DFT results

## garnet-type Na1.5Li1.5ScF6
r2SCAN results
vib. entropy (50 K): 16 J/(mol K)
vib. entropy (100 K): 63 J/(mol K)
vib. entropy (200 K): 160 J/(mol K)
vib. entropy (298 K): 236 J/(mol K)
vib. entropy (600 K): 394 J/(mol K)
vib. entropy (1000 K): 517 J/(mol K)

## MgHfSn2 (space group R-3m)
r2SCAN results
energy above the hull (EAH): 143 meV per atom
cohesive energy per atom: 3.80 eV/atom
DOS(E_F): 0.36 per eV per atom
Sommerfeld constant without mass enhancement: 3.40 mJ/(mol K²)
crystallographic density D_x: 8.06 g/cc
SOC-corrected formation energy: -0.151 eV/atom

## CrB-type VB (space group Cmcm)
PBEsol+DMFT results
electronic specific heat coefficient C_el/T: 1.784 mJ/(mol K²)

## CaRu2Ge2 (space group I4/mmm)
r2SCAN results
energy above the hull (EAH): 0.0 meV per atom
cohesive energy per atom: 5.05 eV/atom
DOS(E_F): 0.38 per eV per atom
Sommerfeld constant without mass enhancement: 4.45 mJ/(mol K²)
crystallographic density D_x: 7.13 g/cc

## Ag5Al3 (space group P-1)
r2SCAN results
energy above the hull (EAH): 22 meV per atom
cohesive energy per atom: 3.17 eV/atom
DOS(E_F): 0.25 per eV per atom
Sommerfeld constant without mass enhancement: 4.80 mJ/(mol K²)
crystallographic density D_x: 7.82 g/cc

## Nb7Mo (space group I4/mmm)
PBEsol+DMFT results
electronic specific heat coefficient C_el/T: 26.232 mJ/(mol K²)

## La5Cu4Ag (space group P4/mmm)
r2SCAN results
energy above the hull (EAH): 44 meV per atom
cohesive energy per atom: 3.95 eV/atom
DOS(E_F): 0.75 per eV per atom
Sommerfeld constant without mass enhancement: 17.6 mJ/(mol K²)
crystallographic density D_x: 7.04 g/cc

## Sc2Cu2S5 (space group P4_2/m)
PBEsol+DMFT results
electronic specific heat coefficient C_el/T: 6.669 mJ/(mol K²)